Calculated properties

Compound	Functional	Remark	Work of interfacial separation [J m-2]
Ti₂AlC(0001) [P6₃/mmc]/aluminum arsenide (111)A [F4̄3m] interface	r2SCAN+rVV10	this method failed a lab check: work of separation	2.77